Ba3P6O6N8 in P-3
functional: r²SCAN
hole effective mass in the ab plane: 0.92 m_0